Computed values

Formula	Theory	Remark	Result
glassy HZO (Hf:Zr = 59:41)	r2SCAN+rVV10	a learned potential made the glass	harmonic specific heat at 500 K 0.382 J/g·K; harmonic specific heat at 600 K 0.395 J/g·K
glassy germanium-selenium (11 at.% Ge and 89 at.% Se)	r2SCAN+rVV10	a learned potential made the glass	harmonic specific heat at 100 K 0.225 J/g·K; harmonic specific heat at 150 K 0.265 J/g·K; harmonic specific heat at 200 K 0.286 J/g·K; harmonic specific heat at 250 K 0.296 J/g·K; harmonic specific heat at room temperature 0.303 J/g·K; harmonic specific heat at 400 K 0.309 J/g·K